Compound  Space group  System  Theory  Remark  Result  measured
CdLu₃N  Pm3̄m  -  HSE06 hybrid DFT  -  electronic density of states near the Fermi level (within about 0.2 eV) 0.129 states/eV per atom  -
ScAgSn  P6₃mc  (101̄0) surface plane, 15.8-Å-thick slab  r2SCAN meta-GGA  -  electronic density of states near the Fermi level (within about 0.2 eV) 0.380 states/eV per atom  -
La₂GaNiO₆  R3̄  -  HSE06 hybrid DFT  doubtful: the run may have ended in a false, metastable or unconverged electronic or spin state  electronic density of states near the Fermi level (within about 0.2 eV) 0.138 states/eV per atom; spin polarisation near the Fermi level 100 %  -
Ca₃Ni₂Ga₄  C2/m  (010) surface plane, 8.6-Å-thick slab  DFT (PBEsol)  -  electronic density of states near the Fermi level (within about 0.2 eV) 0.570 states/eV per atom  -
MgScZr2  P4mm  (110) surface, 6.7 Å film  r2SCAN meta-GGA  -  electronic density of states near the Fermi level (within about 0.2 eV) 1.385 states/eV per atom  -
Sc₄AgCu  P4/mmm  -  vdW-DF-cx  -  electronic density of states near the Fermi level (within about 0.2 eV) 1.741 states/eV per atom; largest on-site spin moment 0.000 Bohr magnetons  -
Co₅Pd  P3̄m1  under 15 GPa  DFT-LDA  -  electronic density of states near the Fermi level (within about 0.2 eV) 1.115 states/eV per atom; spin polarisation near the Fermi level -65.26 %; largest on-site spin moment 1.648 Bohr magnetons  -
In₃Ga₂Te₅  I4/mmm  (110) surface plane, 12.1-Å-thick slab  DFT-LDA  -  electronic density of states near the Fermi level (within about 0.2 eV) 0.410 states/eV per atom  -
IrGeTe₄  P2/m  cell parameters taken from IrSnTe₄  OFR2  -  electronic density of states near the Fermi level (within about 0.2 eV) 0.432 states/eV per atom  -
TiIrCuAl  F4̄3m  -  MS-B86bl  -  electronic density of states near the Fermi level (within about 0.2 eV) 0.758 states/eV per atom; mean Fermi velocity ⟨vF⟩ 3.076 10⁵ m/s  -
CdIr₂Sn₂  P3̄m1  -  r2SCAN meta-GGA  -  electronic density of states near the Fermi level (within about 0.2 eV) 0.369 states/eV per atom  -
Ag2Al  P4/nmm  (110) surface, 8.1 Å film  AM05  doubtful  electronic density of states near the Fermi level (within about 0.2 eV) 0.347 states/eV per atom  -
RhCu5  P4/mmm  -  TM  -  electronic density of states near the Fermi level (within about 0.2 eV) 0.680 states/eV per atom  -
L12-ordered CrPt₃  -  (110)-plane biaxial strain: +3%  r2SCAN meta-GGA  -  electronic density of states near the Fermi level (within about 0.2 eV) 1.220 states/eV per atom; mean Fermi velocity ⟨vF⟩ 3.291 10⁵ m/s; spin polarisation near the Fermi level 50.08 %; largest on-site spin moment 2.995 Bohr magnetons  unstrained CrPt3 (Pm-3m): ordered moment 2.22 μB (for Cr, 300 K, ordered alloy)
Sn₂ZrSe₅Te  P3m1  cell parameters taken from Sn₂TiSe₅Te  HSE06 hybrid DFT  -  electronic density of states near the Fermi level (within about 0.2 eV) 0.112 states/eV per atom  -
Pb2SnHg2Se5  R3m  -  HSE06 hybrid DFT  -  electronic density of states near the Fermi level (within about 0.2 eV) 0.075 states/eV per atom  -
WCo₂Al  P4/mmm  -  SOGGA  -  electronic density of states near the Fermi level (within about 0.2 eV) 0.462 states/eV per atom; mean Fermi velocity ⟨vF⟩ 3.928 10⁵ m/s  -
IrNi₂Sb₆  P3̄1m  (101̄1) surface plane, 11.3-Å-thick slab  r2SCAN+rVV10  -  electronic density of states near the Fermi level (within about 0.2 eV) 0.415 states/eV per atom  -
Ba₂RhPd  R3m  -  optB88-vdW  -  electronic density of states near the Fermi level (within about 0.2 eV) 0.645 states/eV per atom; mean Fermi velocity ⟨vF⟩ 2.716 10⁵ m/s  -
W2CoCuAl4  R-3m  -  WC  -  electronic density of states near the Fermi level (within about 0.2 eV) 0.699 states/eV per atom  -
MgCd₃  I4/mmm  -  DFT-LDA  -  electronic density of states near the Fermi level (within about 0.2 eV) 0.341 states/eV per atom; intraband plasma frequency ωp (isotropic average) 9.546 eV; in-plane Drude plasma frequency 9.458 eV; Drude plasma frequency for light polarized along c 9.720 eV; ρ × λ (directional average) 7.873 10⁻¹⁶ Ω m²; ρ0λ within the basal plane 8.066 10⁻¹⁶ Ω m²  -
zinc-blende copper monoxide  -  -2.4% [110] uniaxial strain  MS-B86bl  -  electronic density of states near the Fermi level (within about 0.2 eV) 1.193 states/eV per atom; mean Fermi velocity ⟨vF⟩ 2.748 10⁵ m/s; strain energy per atom 0.788 meV/atom; longitudinal stress in uniaxial tension (+) or compression (−) -1.315 GPa  -
face-centered cubic gold  -  under uniaxial strain of +2.4% in the [110] direction, other dimensions fixed  r2SCAN+D3(BJ)  -  electronic density of states near the Fermi level (within about 0.2 eV) 0.271 states/eV per atom; mean Fermi velocity ⟨vF⟩ 14.23 10⁵ m/s  -
CaHgGe  P63mc  -  LDA (VWN)  -  electronic density of states near the Fermi level (within about 0.2 eV) 0.149 states/eV per atom  -
Pd₂CuIn  Fm3̄m  -  DFT (PBEsol)  -  electronic density of states near the Fermi level (within about 0.2 eV) 0.405 states/eV per atom; mean Fermi velocity ⟨vF⟩ 8.026 10⁵ m/s  -
La₂TiNbGe₂  P4̄m2  (001)-plane biaxial strain: +2%  AM05  -  electronic density of states near the Fermi level (within about 0.2 eV) 1.058 states/eV per atom; strain energy per atom 5.950 meV/atom; direction-averaged in-plane stress σip (positive for tension) 1.991 GPa  -
Sn₂SSeTe₂  P3m1  under biaxial strain of +2% in the (0001) plane, other dimensions fixed  r2SCAN+D3(BJ)  -  electronic density of states near the Fermi level (within about 0.2 eV) 0.164 states/eV per atom; strain energy per atom 7.842 meV/atom; direction-averaged in-plane stress σip (positive for tension) 2.188 GPa  -
FeRh₂In  P4/mmm  under 6 GPa  r2SCAN meta-GGA  -  electronic density of states near the Fermi level (within about 0.2 eV) 0.571 states/eV per atom; mean Fermi velocity ⟨vF⟩ 3.386 10⁵ m/s; spin polarisation near the Fermi level -44.17 %; largest on-site spin moment 3.451 Bohr magnetons  -
V₂IrC  R3m  +0.5% [112̄0] uniaxial strain  r2SCAN meta-GGA  -  electronic density of states near the Fermi level (within about 0.2 eV) 0.509 states/eV per atom; mean Fermi velocity ⟨vF⟩ 3.166 10⁵ m/s; strain energy per atom 0.430 meV/atom; longitudinal stress in uniaxial tension (+) or compression (−) 2.141 GPa  -
HfCrN  P4/nmm  -  HSE06 hybrid DFT  -  electronic density of states near the Fermi level (within about 0.2 eV) 0.330 states/eV per atom  -
Nb₂CN  P6̄m2  -  HSE06 hybrid DFT  -  electronic density of states near the Fermi level (within about 0.2 eV) 0.350 states/eV per atom  -
AlB2-type uranium diboride  -  (101̄1) surface plane, 11.0-Å-thick slab  PBEsol+SOC  -  electronic density of states near the Fermi level (within about 0.2 eV) 1.442 states/eV per atom  -